Q: What does DFT (r2SCAN) give for Zn<sub>2</sub>Hf<sub>4</sub>CN (P-3m1)?
A: The theoretical band gap is 0.0 eV.

Task: estimate the hybrid DFT (HSE06) result for ZnTiN2 (Pna21).
Answer: theoretical band gap 3.6 eV

Task: estimate the hybrid DFT (HSE06) result for BiHgAs (R3m).
Answer: theoretical band gap 0.0 eV

Q: What does hybrid DFT (HSE06) give for MnPF (P-1)?
A: The theoretical band gap is 0.5 eV.

Q: What does hybrid DFT (HSE06) give for AgCs<sub>2</sub>Sb (Cmcm)?
A: The theoretical band gap is 1.7 eV.

Experimentally, ZnCs2Ge3Te8 (P212121) has a band gap of 1.07 eV (orthorhombic).
Q: What does r2SCAN, corrected for spin-orbit coupling give for ZnCs2Ge3Te8 (P212121, No. 19)?
A: The theoretical band gap is 0.8 eV.

Experiment gives Ru2Si3 (low-temperature, Pbcn) a band gap of 0.7 eV (thermal gap, approximate).
Task: estimate the OFR2 result for Ru<sub>2</sub>Si<sub>3</sub> (P-3m1).
Answer: theoretical band gap 0.0 eV

Q: What does hybrid DFT (HSE06) give for Au<sub>2</sub>SrP<sub>2</sub> (I4/mmm) (in the SrNi<sub>2</sub>P<sub>2</sub> lattice)?
A: The theoretical band gap is 0.0 eV.